Computed values

## Li3Pb2Lu3Te8 (P2/m)
r²SCAN+rVV10 results
conventional cell volume (Z = 1): 477.1 Å³
volume per atom: 29.82 Å³

## FeAsP (Pmn21)
r2SCAN meta-GGA results
cell volume V: 82.62 Å³
number of atoms in the cell: 6

## Sc3FeGe3 (C2/m)
r2SCAN meta-GGA results
cell volume: 502.6 Å³
number of atoms in the cell: 28

## Pt2Ga3Al (Pn-3m)
r2SCAN meta-GGA results
volume of the conventional unit cell: 208.0 Å³
number of formula units Z: 2

## Au2Al (P63/mmc)
MACE-MPA-0 (machine-learned potential) results
unit-cell volume (6 atoms): 101.9 Å³

## GeSi4C (P3m1)
DFT (PBEsol) results
cell volume V: 102.7 Å³
number of atoms in the cell: 6

## Ru5Al8 (I4/mmm)
r2SCAN meta-GGA results
unit cell volume (Z = 2): 352.6 Å³

## anatase-type ZrO2 (I41/amd)
PET-OMat-S (machine-learned potential) results
unit cell volume: 175.1 Å³
number of atoms in the cell: 12

## Ca6As2I3Br3 (P-4m2)
DFT (PBEsol) results
cell volume V: 432.9 Å³
number of formula units Z: 1
volume per atom: 30.92 Å³

## CeRh6Si4 (P-6m2)
DFT (PBE) results
cell volume: 162.8 Å³
number of formula units Z: 1
volume per atom: 14.80 Å³

## cubic SrVO3 (Pm-3m)
rMS-RPBEl results
unit-cell volume (Z = 1): 58.04 Å³
volume per atom: 11.61 Å³

## CaMnS2 (R-3m)
r2SCAN meta-GGA results
volume of the conventional unit cell (hexagonal axes, Z = 3): 242.3 Å³
volume per atom: 20.19 Å³